{"compound": "Nb₆WZn", "space_group": "I4/mmm", "method": "r2SCAN+SOC", "unit cell volume [Å³]": 277.6, "number of formula units Z": 2}
{"compound": "MoRu₃Cu₂", "space_group": "P4/mmm", "method": "r²SCAN", "unit cell volume [Å³]": 80.02, "number of formula units Z": 1, "volume per atom [Å³]": 13.34}
{"compound": "AlNb₂Mo₃Co₇", "space_group": "R3m", "method": "PBE", "remark": "doubtful", "unit-cell volume (hexagonal axes, Z = 3) [Å³]": 507.2}
{"compound": "Mn₂FeAl₄", "space_group": "C2/m", "method": "r²SCAN", "cell volume V [Å³]": 192.1, "number of formula units Z": 2}
{"compound": "Pb6Si3C", "space_group": "R3m", "method": "PET-MAD-S 1.6 (machine-learned potential)", "unit cell volume (hexagonal axes, 30 atoms) [Å³]": 902.3}
{"compound": "Cs₂Pb₂Si₄O₁₁", "space_group": "C2", "method": "r²SCAN", "unit cell volume [Å³]": 690.1, "number of atoms in the cell": 38}
{"compound": "CaMgPd₅", "space_group": "I4̄m2", "method": "r²SCAN", "unit cell volume (Z = 2) [Å³]": 240.2}
{"compound": "Laves phase Mg₂Cu₃Si", "method": "PBEsol", "unit cell volume (12 atoms) [Å³]": 165.9}